At the r2SCAN level, Sr₂MgRh₂ (Immm) shows a field gradient Vzz (Sr) of -5.90 ×10²¹ V/m², a field gradient's asymmetry (Sr) of 0.47, a quadrupole coupling size (Sr) of 43.5 MHz, a highest NQR line (Sr) of 7.13 MHz, a field gradient Vzz (Mg) of 2.61 ×10²¹ V/m² and a field gradient's asymmetry (Mg) of 0.61.

According to r2SCAN, Na₂PO₂N (Cmc2₁) has a field gradient Vzz (Na) of 0.54 ×10²¹ V/m², a field gradient's asymmetry (Na) of 0.31, a quadrupole coupling size (Na) of 1.35 MHz, a highest NQR line (Na) of 0.688 MHz, a field gradient Vzz (P) of -0.61 ×10²¹ V/m² and a field gradient's asymmetry (P) of 0.97.

At the r2SCAN level, Ti₂AlB₂ (P4/mbm) shows a field gradient Vzz (Ti) of 3.29 ×10²¹ V/m², a field gradient's asymmetry (Ti) of 0.76, a quadrupole coupling size (Ti) of 19.6 MHz, a highest NQR line (Ti) of 3.95 MHz, a field gradient Vzz (Al) of -0.23 ×10²¹ V/m² and a field gradient's asymmetry (Al) of 0.00.

According to r2SCAN, SrCaLa₂Ir (P4/mmm) has a field gradient Vzz (Sr) of -0.61 ×10²¹ V/m², a field gradient's asymmetry (Sr) of 0.00, a quadrupole coupling size (Sr) of 4.46 MHz, a highest NQR line (Sr) of 0.744 MHz, a field gradient Vzz (Ca) of -6.29 ×10²¹ V/m² and a field gradient's asymmetry (Ca) of 0.00.

At the r2SCAN level, NaVWO6 (Cm) shows a field gradient Vzz (Na) of 0.76 ×10²¹ V/m², a field gradient's asymmetry (Na) of 0.93, a quadrupole coupling size (Na) of 1.91 MHz, a highest NQR line (Na) of 1.08 MHz, a field gradient Vzz (V) of -4.12 ×10²¹ V/m² and a field gradient's asymmetry (V) of 0.35.

At the r2SCAN level, VMnGa₂ (P4/mmm) shows a field gradient Vzz (V) of -0.32 ×10²¹ V/m², a field gradient's asymmetry (V) of 0.00, a quadrupole coupling size (V) of 0.407 MHz, a highest NQR line (V) of 0.087 MHz, a field gradient Vzz (Mn) of 2.56 ×10²¹ V/m² and a field gradient's asymmetry (Mn) of 0.00.

At the r2SCAN level, PuNi2Si2 (I4/mmm) shows a field gradient Vzz (Ni) of -0.85 ×10²¹ V/m², a field gradient's asymmetry (Ni) of 0.45, a quadrupole coupling size (Ni) of 3.32 MHz, a highest NQR line (Ni) of 1.71 MHz, a field gradient Vzz (Si) of 2.57 ×10²¹ V/m² and a field gradient's asymmetry (Si) of 0.00.

According to r2SCAN, MgCoSn₃ (C2/m) has a field gradient Vzz (Mg) of 2.13 ×10²¹ V/m², a field gradient's asymmetry (Mg) of 0.65, a quadrupole coupling size (Mg) of 10.3 MHz, a highest NQR line (Mg) of 2.88 MHz, a field gradient Vzz (Co) of 1.88 ×10²¹ V/m² and a field gradient's asymmetry (Co) of 0.36.

At the r2SCAN level, ordered PdIn₀.₅Ga₀.₅ (P2₁) shows a field gradient Vzz (In) of -8.73 ×10²¹ V/m², a field gradient's asymmetry (In) of 0.23, a quadrupole coupling size (In) of 163 MHz, a highest NQR line (In) of 27.0 MHz, a field gradient Vzz (Ga) of -6.86 ×10²¹ V/m² and a field gradient's asymmetry (Ga) of 0.09.

At the r2SCAN level, Y₂PdAuGa₄ (Amm2) shows a field gradient Vzz (Pd) of 3.36 ×10²¹ V/m², a field gradient's asymmetry (Pd) of 0.94, a quadrupole coupling size (Pd) of 53.6 MHz and a highest NQR line (Pd) of 14.3 MHz.

According to r²SCAN+rVV10, C₁₂N₂Br₂F₈ (P2₁/c) has a field gradient Vzz (N) of -11.2 ×10²¹ V/m², a field gradient's asymmetry (N) of 0.17, a quadrupole coupling size (N) of 5.52 MHz, a highest NQR line (N) of 4.38 MHz, a field gradient Vzz (Br) of 83.8 ×10²¹ V/m² and a field gradient's asymmetry (Br) of 0.14.

According to r²SCAN+U, Ca₄Fe₃CrO₁₀ (P2₁/c) has a field gradient Vzz (Cr) of 4.48 ×10²¹ V/m², a field gradient's asymmetry (Cr) of 0.27, a quadrupole coupling size (Cr) of 16.2 MHz and a highest NQR line (Cr) of 8.22 MHz.